We ran DFT-r2SCAN on beta-TeO2 in Pbca and found that its heavier-carrier mean m* is 1.24 m_0 and its ratio of the larger to the smaller of the average electron and hole effective masses is 2.31.

When CuPt-type InGaP2 is calculated with r2SCAN+rVV10, the heavier-carrier mean m* is 0.40 m_0.